Computed values

[r2SCAN] Y-Rh-Ir-Ga compound Y2Rh3IrGa4 (P-4m2): Fermi-level DOS including spin-orbit effects = 0.44 per eV per atom